First-principles data

[r2SCAN] HfInIr₂ [I4/mmm, no. 139]: unit cell volume (8 atoms) = 134.8 Å³, volume per atom = 16.85 Å³
[LAK] Cs₃NbO₄ [Imm2, no. 44]: cell volume V = 418.2 Å³, number of formula units Z = 2, volume per atom = 26.14 Å³
[HSE12s+SOC] Au₃CoIn₄ [P3̄m1, no. 164] (remark: doubtful: the run may have ended in a false, metastable or unconverged electronic or spin state): volume of the conventional unit cell = 171.7 Å³, number of atoms in the cell = 8
[PBEsol] Al₂NP [P3m1, no. 156]: unit-cell volume (4 atoms) = 60.04 Å³
[PET-OMAD-S (machine-learned potential)] Al₃In₅PSb₇ [Pmm2, no. 25]: conventional cell volume = 497.7 Å³, number of atoms in the cell = 16
[PBEsol] Cs₂S₄Sn₂Sr [C2/m, no. 12]: cell volume V = 560.0 Å³, number of atoms in the cell = 18
[PBEsol] HfMoN₂ [P3̄m1, no. 164]: conventional cell volume (Z = 1) = 42.65 Å³, volume per atom = 10.66 Å³
[PBEsol] FePt [Pm-3m] (remark: not the ground state): unit-cell volume (Z = 1) = 27.52 Å³
[r2SCAN+U] Na2FeGaO4 [R-3m]: volume of the unit cell (hexagonal axes, Z = 3) = 249.8 Å³
[r2SCAN+rVV10] CsUSe2F [P21/m]: unit cell volume (10 atoms) = 318.2 Å³
[r2SCAN] InS₄SnTl [Pmma, no. 51]: unit cell volume (Z = 2) = 379.0 Å³
[r2SCANh] 3R β-CCuNS: unit cell volume (hexagonal axes, 12 atoms) = 205.9 Å³, volume per atom = 17.16 Å³
[r2SCAN] Cu₃La₂PtSn₄ [P4̄m2, no. 115]: volume of the conventional unit cell (10 atoms) = 218.5 Å³, volume per atom = 21.85 Å³
[LDA] Cu₅Ir₄Pd [P2/m, no. 10]: cell volume = 126.6 Å³, number of formula units Z = 1
[PBEsol] O₈SiZr₃ [I4̄2m, no. 121]: conventional cell volume (Z = 2) = 254.7 Å³, volume per atom = 10.61 Å³
[PET-OMAD-S (machine-learned potential)] HfOsSi [P6̄2m, no. 189]: volume of the conventional unit cell (Z = 3) = 138.6 Å³, volume per atom = 15.40 Å³
[PBEsol] CaCl₆Li₂Pb [R3, no. 146]: volume of the conventional unit cell (hexagonal axes, Z = 3) = 699.5 Å³
[r2SCAN] Ga₃InY₄ [P4/mmm, no. 123]: volume of the unit cell = 189.6 Å³, number of formula units Z = 1
[PBEsol] AsGa [P6₃/mmc, no. 194]: conventional cell volume (Z = 2) = 76.95 Å³, volume per atom = 19.24 Å³
[LDA] Ne [Im3̄m, no. 229]: conventional cell volume (2 atoms) = 28.09 Å³, volume per atom = 14.04 Å³
[r2SCAN+SOC] P₂Rb₄Zn [R3̄m, no. 166]: volume of the conventional unit cell (hexagonal axes, Z = 3) = 807.0 Å³, volume per atom = 38.43 Å³
[SevenNet-0 (machine-learned potential)] K₃S₂Se₂V [Cmm2, no. 35]: volume of the conventional unit cell (Z = 2) = 958.7 Å³
[SevenNet-l3i5 (machine-learned potential)] Mn2Ag4GaSi [R-3m]: unit cell volume (hexagonal axes, 24 atoms) = 397.6 Å³, volume per atom = 16.57 Å³
[r2SCAN+D4] Li₂PtS₂ [C2/m, no. 12]: unit cell volume = 163.8 Å³, number of formula units Z = 2
[SevenNet-l3i5 (machine-learned potential)] KMnS2 [C2/c]: unit cell volume = 383.0 Å³, number of formula units Z = 4, volume per atom = 23.94 Å³
[MACE-MPA-0 (machine-learned potential)] ErNbS₄ [I4̄m2, no. 119]: unit cell volume = 307.2 Å³, number of formula units Z = 2
[r2SCAN] NOTa [P2₁3, no. 198]: unit cell volume (12 atoms) = 125.5 Å³, volume per atom = 10.46 Å³
[GFN1-xTB (tight binding)] NbS₈TiW₂ [P3m1, no. 156]: unit-cell volume = 200.1 Å³, number of formula units Z = 1
[PET-OMAD-S (machine-learned potential)] AlInN₈Sc₆ [P2/m, no. 10]: cell volume V = 175.7 Å³, number of atoms in the cell = 16, volume per atom = 10.98 Å³
[MACE-MPA-0 (machine-learned potential)] AlCo₂Si₂ [P3̄m1, no. 164]: unit cell volume = 62.06 Å³, number of formula units Z = 1
[r2SCAN] monoclinic O₂W: unit cell volume (12 atoms) = 133.1 Å³, volume per atom = 11.09 Å³
[r2SCAN+rVV10] Be2C [Fm-3m]: unit cell volume (12 atoms) = 80.52 Å³